DFT results

Q: What does r²SCAN+rVV10 give for triclinic C12H8F2OS [P-1]?
A: The electrons per atom (filled shells, S 3p) is 1.7, the band centre from the valence band top (filled shells, S 3p) is -7.94 eV, the electrons per atom (filled shells, F 2p) is 5.4 and the band centre from the valence band top (filled shells, F 2p) is -4.43 eV.

Q: What does r²SCAN+rVV10 give for C12H9CdN3O4 [P-1]?
A: The electrons per atom (filled shells, Cd 4d) is 10, the band centre from the valence band top (filled shells, Cd 4d) is -6.07 eV, the electrons per atom (filled shells, C 2p) is 2.6, the band centre from the valence band top (filled shells, C 2p) is -4.96 eV, the electrons per atom (filled shells, O 2p) is 4.8 and the band centre from the valence band top (filled shells, O 2p) is -2.77 eV.

Task: estimate the DFT-r2SCAN result for orthorhombic CeTcSi [Pnma].
Answer: electrons per atom (filled shells, Si 3p) 2.6 and band centre from the Fermi level (filled shells, Si 3p) -3.11 eV

Task: estimate the DFT-r2SCAN result for CoSb2-type RhP2.
Answer: electrons per atom (filled shells, Rh 4d) 8.1, band centre from the valence band top (filled shells, Rh 4d) -3.62 eV, electrons per atom (filled shells, P 3p) 3.4 and band centre from the valence band top (filled shells, P 3p) -4.02 eV

Q: What does r²SCAN+rVV10 give for cubic AgRh2Te4 [Fd-3m]?
A: The electrons per atom (filled shells, Te 5p) is 4.2 and the band centre from the Fermi level (filled shells, Te 5p) is -3.39 eV.

Task: estimate the DFT-r2SCAN result for type-II clathrate Na3Si17.
Answer: electrons per atom (filled shells, Si 3p) 2.9 and band centre from the Fermi level (filled shells, Si 3p) -4.45 eV

Task: estimate the DFT-r2SCAN result for orthorhombic Mn5Ru3 [Pmmm].
Answer: electrons per atom (filled shells, Mn 3d) 5.5, band centre from the Fermi level (filled shells, Mn 3d) -3.06 eV, electrons per atom (filled shells, Ru 4d) 7.5 and band centre from the Fermi level (filled shells, Ru 4d) -2.58 eV

Task: estimate the DFT-r2SCAN result for tetragonal Y2NiGa7 [P4mm].
Answer: electrons per atom (filled shells, Y 4d) 2.1, band centre from the Fermi level (filled shells, Y 4d) -2.75 eV, electrons per atom (filled shells, Ni 3d) 8.9, band centre from the Fermi level (filled shells, Ni 3d) -2.23 eV, electrons per atom (filled shells, Ga 4s) 1.0 and band centre from the Fermi level (filled shells, Ga 4s) -7.05 eV

Task: estimate the DFT-r2SCAN result for AgCrUS4 [Imma].
Answer: electrons per atom (filled shells, Ag 4d) 9.8, band centre from the Fermi level (filled shells, Ag 4d) -4.18 eV, electrons per atom (filled shells, Cr 3d) 4.7, band centre from the Fermi level (filled shells, Cr 3d) -3.09 eV, electrons per atom (filled shells, U 6d) 2.3 and electrons per atom (filled shells, U 5f) 2.9

Task: estimate the r²SCAN+rVV10 result for C12H15BrN2O2 [P21/m].
Answer: electrons per atom (filled shells, C 2p) 2.9, band centre from the valence band top (filled shells, C 2p) -4.15 eV, electrons per atom (filled shells, H 1s) 0.8, band centre from the valence band top (filled shells, H 1s) -4.44 eV, electrons per atom (filled shells, O 2p) 4.2 and band centre from the valence band top (filled shells, O 2p) -4.51 eV

Q: What does r²SCAN+rVV10 give for trigonal TlCaBiCl6 [P-31c]?
A: The electrons per atom (filled shells, Tl 6s) is 2.0, the band centre from the valence band top (filled shells, Tl 6s) is -2.86 eV, the electrons per atom (filled shells, Tl 6p) is 0.7, the electrons per atom (filled shells, Bi 6s) is 2.0, the band centre from the valence band top (filled shells, Bi 6s) is -9.15 eV and the electrons per atom (filled shells, Bi 6p) is 1.8.

Q: What does DFT-r2SCAN give for hexagonal Pd6AuIn [P-6m2]?
A: The electrons per atom (filled shells, Pd 4d) is 9.4, the band centre from the Fermi level (filled shells, Pd 4d) is -2.33 eV, the electrons per atom (filled shells, Au 5d) is 9.7, the band centre from the Fermi level (filled shells, Au 5d) is -4.10 eV, the electrons per atom (filled shells, In 5s) is 1.1 and the band centre from the Fermi level (filled shells, In 5s) is -6.34 eV.

Task: estimate the DFT-r2SCAN result for NiZnGa [Amm2].
Answer: electrons per atom (filled shells, Ga 4p) 2.6 and band centre from the Fermi level (filled shells, Ga 4p) -3.79 eV

Q: What does DFT-r2SCAN give for trigonal Sc3Co8Sn [P3m1]?
A: The electrons per atom (filled shells, Sn 5p) is 3.3 and the band centre from the Fermi level (filled shells, Sn 5p) is -3.96 eV.

Task: estimate the r²SCAN+rVV10 result for alpha-Cs3Sb2Cl9 [P-3m1].
Answer: electrons per atom (filled shells, Cs 5p) 6.0, band centre from the valence band top (filled shells, Cs 5p) -7.76 eV, electrons per atom (filled shells, Sb 5s) 1.9, band centre from the valence band top (filled shells, Sb 5s) -7.76 eV, electrons per atom (filled shells, Sb 5p) 2.0 and electrons per atom (filled shells, Cl 3p) 5.5

Q: What does r²SCAN+rVV10 give for Sr2ZnP2 [Cmc21]?
A: The electrons per atom (filled shells, Zn 3d) is 10, the band centre from the valence band top (filled shells, Zn 3d) is -7.03 eV, the electrons per atom (filled shells, P 3p) is 4.8 and the band centre from the valence band top (filled shells, P 3p) is -1.79 eV.

Task: estimate the DFT-r2SCAN result for monoclinic MgPd3Al6 [P21/m].
Answer: electrons per atom (filled shells, Pd 4d) 9.3, band centre from the Fermi level (filled shells, Pd 4d) -4.28 eV, electrons per atom (filled shells, Al 3p) 2.2 and band centre from the Fermi level (filled shells, Al 3p) -3.72 eV

Task: estimate the r²SCAN+rVV10 result for triclinic C12H23BrO3 [P-1].
Answer: electrons per atom (filled shells, Br 4p) 5.1 and band centre from the valence band top (filled shells, Br 4p) -1.33 eV

Q: What does DFT-r2SCAN give for orthorhombic Cu2MnTe4 [Imma]?
A: The electrons per atom (filled shells, Te 5p) is 4.5 and the band centre from the Fermi level (filled shells, Te 5p) is -3.04 eV.

Task: estimate the r²SCAN+rVV10 result for orthorhombic Ir2Te2BrCl [Pmm2].
Answer: electrons per atom (filled shells, Ir 5d) 7.9, band centre from the Fermi level (filled shells, Ir 5d) -2.73 eV, electrons per atom (filled shells, Te 5s) 1.8, band centre from the Fermi level (filled shells, Te 5s) -12.25 eV, electrons per atom (filled shells, Te 5p) 3.9 and band centre from the Fermi level (filled shells, Te 5p) -4.24 eV

Q: What does DFT-r2SCAN give for Sr2Cu2Zn3 [C2/m]?
A: The electrons per atom (filled shells, Cu 3d) is 9.8, the band centre from the Fermi level (filled shells, Cu 3d) is -3.18 eV, the electrons per atom (filled shells, Zn 3d) is 10 and the band centre from the Fermi level (filled shells, Zn 3d) is -7.39 eV.

Task: estimate the r²SCAN+rVV10 result for triclinic Au3SnSb3 [P-1].
Answer: electrons per atom (filled shells, Sb 5s) 1.8, band centre from the Fermi level (filled shells, Sb 5s) -9.28 eV, electrons per atom (filled shells, Sb 5p) 3.3 and band centre from the Fermi level (filled shells, Sb 5p) -3.35 eV

Q: What does DFT-r2SCAN give for trigonal HfZr3C2S2 [P3m1]?
A: The electrons per atom (filled shells, Hf 5d) is 2.9, the electrons per atom (filled shells, Zr 4d) is 2.9, the band centre from the Fermi level (filled shells, Zr 4d) is -3.68 eV, the electrons per atom (filled shells, C 2p) is 3.3, the band centre from the Fermi level (filled shells, C 2p) is -3.72 eV and the electrons per atom (filled shells, S 3p) is 4.6.

Q: What does DFT-r2SCAN give for monoclinic Ca3LaRh [C2/m]?
A: The electrons per atom (filled shells, La 5d) is 2.5, the band centre from the Fermi level (filled shells, La 5d) is -1.66 eV, the electrons per atom (filled shells, La 4f) is 0.2, the band centre from the Fermi level (filled shells, La 4f) is -2.51 eV, the electrons per atom (filled shells, Rh 4d) is 8.6 and the band centre from the Fermi level (filled shells, Rh 4d) is -2.69 eV.